formula	space group	functional	result
CrRhO3	R3c, no. 161	PBE	unit cell volume (hexagonal axes) 310.2 Å³; number of formula units Z 6; volume per atom 10.34 Å³
MgAgHgSn	F-43m, no. 216	PBEsol	unit cell volume (Z = 4) 337.7 Å³
CsSiN2H	C2/c, no. 15	r2SCAN	conventional cell volume (Z = 8) 637.2 Å³
NiGe2	Cmce, no. 64	MACE-MPA-0 (machine-learned potential)	volume of the conventional unit cell (24 atoms) 369.4 Å³
HgSnNAs	R3m, no. 160	PET-OMAD-S (machine-learned potential)	unit cell volume (hexagonal axes, Z = 3) 254.4 Å³
ZrHfN2	P4/mmm, no. 123	PBEsol	conventional cell volume 46.32 Å³; number of formula units Z 1
TlScF4	P4/mmm	r2SCAN	conventional cell volume 106.5 Å³; number of atoms in the cell 6
Cs2Pb2Cl3I3	Pmm2	PET-MAD-S 1.6 (machine-learned potential)	cell volume 438.6 Å³; number of formula units Z 1
LiMnF3	R3c, no. 161	r²SCAN+U	cell volume (hexagonal axes, Z = 6) 329.1 Å³; volume per atom 10.97 Å³
V2O5	Ima2	r²SCAN+rVV10	cell volume 376.6 Å³; number of atoms in the cell 28
Cu2In2Sn	C2/c, no. 15	r2SCAN	volume of the unit cell 403.4 Å³; number of atoms in the cell 20
Ti3GeO8	Cmmm, no. 65	r2SCAN	unit-cell volume (24 atoms) 243.4 Å³
Co2Ni2Cu	R3m, no. 160	PBEsol	unit cell volume (hexagonal axes) 158.2 Å³; number of atoms in the cell 15; volume per atom 10.55 Å³
Bi2OSCl2	P-4m2, no. 115	PBEsol	conventional cell volume 128.1 Å³; number of atoms in the cell 6; volume per atom 21.36 Å³
KCr24S36	P-3m1, no. 164	r2SCAN	unit cell volume (61 atoms) 1252 Å³
CsHgCl3	P3_121, no. 152	r²SCAN+rVV10	conventional cell volume (15 atoms) 462.1 Å³
PrOs2B2	Fddd, no. 70	r2SCAN	unit cell volume 608.8 Å³; number of formula units Z 8; volume per atom 15.22 Å³
CdTe	P6_3/mmc, no. 194	PBE	volume of the unit cell 116.4 Å³; number of formula units Z 2
Ga2Te5	I4/m	PBEsol	unit-cell volume 421.9 Å³; number of formula units Z 2
4H-SnS2	P6_3mc, no. 186	r²SCAN+rVV10	unit cell volume 138.5 Å³; number of atoms in the cell 6
CoPtAl5	Cm, no. 8	r2SCAN	cell volume V (14 atoms) 198.9 Å³; volume per atom 14.21 Å³
InB7N8	Cmm2, no. 35	LDA	volume of the unit cell (Z = 2) 305.8 Å³
C22H3	P-1, no. 2	r²SCAN+rVV10	volume of the conventional unit cell (Z = 2) 409.0 Å³; volume per atom 8.180 Å³
V3Pd2	I4/mmm	PET-MAD-S 1.6 (machine-learned potential)	conventional cell volume 139.1 Å³; number of atoms in the cell 10; volume per atom 13.91 Å³
Co4AlInGaGe	Pmm2, no. 25	r²SCAN+rVV10	unit cell volume 99.22 Å³; number of atoms in the cell 8; volume per atom 12.40 Å³
Fe5PtPdNi3	Amm2, no. 38	EAM (force field)	volume of the conventional unit cell 238.6 Å³; number of atoms in the cell 20
Ca2Cr2Si2C	I4/mmm, no. 139	r2SCAN	unit cell volume (14 atoms) 242.5 Å³
CoNiInSb	P2_1, no. 4	PBEsol	volume of the unit cell 123.7 Å³; number of atoms in the cell 8
NaBi2VO6	Cc, no. 9	r²SCAN+rVV10	unit cell volume (Z = 4) 596.8 Å³; volume per atom 14.92 Å³
TaRu3	Pm-3m, no. 221	LDA	unit cell volume (4 atoms) 56.03 Å³
Ca2TiCrO6	P4/mmm, no. 123	SevenNet-0 (machine-learned potential)	cell volume V 114.1 Å³; number of formula units Z 1
TmFe6Al6	Immm, no. 71	r2SCAN	volume of the unit cell (26 atoms) 364.5 Å³